{"compound": "SiS", "space_group": "Cmc21, No. 36", "method": "r²SCAN+D4", "sliding energy barrier [meV Å⁻²]": 3.94}
{"compound": "3R-NbS2", "space_group": "R3m", "method": "vdW-DF-cx", "sliding energy barrier [meV Å⁻²]": 1.54, "interlayer sliding barrier (at the harder gap if there are two) [meV Å⁻²]": 1.54}
{"compound": "TiTe2", "space_group": "P-31c, No. 163", "method": "r²SCAN+rVV10", "sliding energy barrier [meV Å⁻²]": 0.38, "interlayer sliding barrier (at the harder gap if there are two) [meV Å⁻²]": 0.38}